DFT results

We ran r²SCAN on YAgGa (P-6m2) and found that its resistivity times mean free path along worst axis is 29.4 ×10⁻¹⁶ Ω m².

When Er3Co2Ge4 (C2/m) is calculated with r²SCAN, the elastic constant (C11) is 163 GPa, the elastic constant (C12) is 89.4 GPa, the elastic constant (C13) is 43.1 GPa, the elastic constant (C22) is 194 GPa, the elastic constant (C23) is 43.8 GPa and the elastic constant (C33) is 221 GPa.

When Bi2TeSCl2 (P3m1) is calculated with r2SCAN+rVV10, the theoretical least direct gap is 1.33 eV and the theoretical band gap with spin-orbit coupling is 0.41 eV.

We ran HSE06 + spin-orbit coupling on CB electrons in LaBi3S6 (P21/m) and found that its Seebeck coefficient at 300 K (doping 1e+18 per cm³) is -488 μV/K, its Seebeck coefficient at 300 K (doping 1e+19 per cm³) is -296 μV/K and its Seebeck coefficient at 300 K (doping 1e+20 per cm³) is -135 μV/K.

When La2RuZn (Amm2) is calculated with r²SCAN, the plasma frequency is 3.23 eV, the rms Fermi velocity is 3.67 ×10⁵ m/s, the resistivity times mean free path is 18.0 ×10⁻¹⁶ Ω m², the lowest plasma frequency is 2.47 eV, the highest plasma frequency is 3.76 eV and the resistivity times mean free path along best axis is 14.1 ×10⁻¹⁶ Ω m².

We ran r²SCAN on Zr6OS (R-3) and found that its shear modulus is 49.5 GPa, its Young's modulus is 131 GPa, its Poisson ratio is 0.32, its density is 6.22 g/cm³, its hydrostatic bulk modulus is 122 GPa and its universal anisotropy index is 1.4.

When the (110) surface plane of MgCd2ZnTe4 (I-4) (CdZnTe2 termination above Te, from the bulk band edges) is calculated with HSE06, the surface electron affinity is 3.82 eV.

We ran MEAM (force field) on TiCo7 (Fm-3m) (remark: without LO-TO splitting) and found that its highest zone-center phonon is 302 cm-1.